Crystal  Symmetry  Case  Method  Remark  Result
Sr3AlSb3  Cmce  Si on Al's site, in the growth that favours it most  r2SCAN+rVV10 with HSE06 band edges  -  energy of formation for net charge +1 with the electron chemical potential at the VBM 0.07 eV; energy of formation for net charge 0 with the electron chemical potential at the VBM 0.90 eV; energy of formation for net charge -1 with the electron chemical potential at the VBM 1.94 eV
tetragonal Ba3Sc2S6  I4/mmm  -  r2SCAN+rVV10  -  mean phonon frequency ⟨ω⟩ for Ba atoms 81 cm⁻¹; mean phonon frequency ⟨ω⟩ for Sc atoms 242 cm⁻¹; mean phonon frequency ⟨ω⟩ for S atoms 203 cm⁻¹
Ta2VRu  Fm-3m  -  r2SCAN with spin–orbit coupling  -  orbital moment μ_L of Ta for spins parallel to the a axis -0.017 μ_B; orbital moment μ_L of V for spins parallel to the a axis -0.030 μ_B
Nd2Pd3Sb4  P4/nmm  -  PET-OMat, harmonic, on a structure that the potential relaxed and DFT didn't  -  lowest Γ-point optical phonon frequency from a machine-learned potential (negative if imaginary) 22 cm⁻¹; maximum phonon frequency at Γ from a machine-learned interatomic potential (no NAC) 204 cm⁻¹; lowest vibrational wavenumber among modes that double the unit cell (machine-learned force field, negative when imaginary) 11 cm⁻¹; wavenumber of the largest imaginary mode from a machine-learned force field (written as negative, 0 if absent) 0 cm⁻¹; phonon ω_max (MLIP) 208 cm⁻¹; average vibrational frequency calculated with a machine-learned force field 102 cm⁻¹
tetragonal MgAl2Se4  P-42m  -  PET-OMAD-S (machine-learned potential)  -  VRH shear modulus G 19.25 GPa; E_VRH 49.84 GPa; single-crystal elastic constant C11 61.34 GPa; single-crystal elastic constant C12 44.23 GPa; single-crystal elastic constant C13 26.42 GPa; single-crystal elastic constant C33 53.23 GPa
orthorhombic Sr4Pd3Ag  Pmm2  -  DFT (r2SCAN)  -  Drude plasma energy ħΩ_p 3.56 eV; √⟨v_F²⟩ 6.33 ×10⁵ m/s; product of resistivity and mean free path 25.7 ×10⁻¹⁶ Ω m²; smallest principal plasma frequency 3.18 eV; maximum plasma frequency 4.11 eV; ρλ along the most favorable axis 21.4 ×10⁻¹⁶ Ω m²
orthorhombic Ba2MgZrS5  Cmc21  -  r2SCAN and r2SCAN+rVV10  -  n_a 2.469; n_b 2.404; refractive index for light polarized along the c axis 2.234
SrZr0.25Ti0.75O3/KNbO3 on PrScO3(001)  -  -  a dielectric-dependent hybrid with spin–orbit coupling  this method failed a lab check: barrier for electrons  conduction band offset (second layer relative to the first layer) -0.674 eV